{"formula": "orthorhombic CsLi2ScO3 (cesium lithium scandium oxide)", "sg": "Ama2, no. 40", "xc": "r²SCAN", "unit cell volume (Z = 4) [Å³]": 418.9}
{"formula": "cubic intermetallic LiGa3", "sg": "Pm-3m, no. 221", "xc": "r²SCAN", "unit cell volume [Å³]": 64.00, "number of atoms in the cell": 4, "volume per atom [Å³]": 16.00}